According to optB86b-vdW, monoclinic TiZrSn2S8 (No. 12) has a volume of the conventional unit cell of 538.6 Å³ and a number of formula units Z of 2.
According to PBEsol, triclinic Ni3As2O8 (No. 2) has a volume of the conventional unit cell (13 atoms) of 150.4 Å³ and a volume per atom of 11.57 Å³.
According to PBEsol, cubic HfRuCoSi (No. 216) has a volume of the conventional unit cell (Z = 4) of 218.8 Å³.
At the PET-MAD-S 1.6 (machine-learned potential) level, tetragonal TiSn2N4 (No. 122) shows a volume of the conventional unit cell (Z = 4) of 401.6 Å³.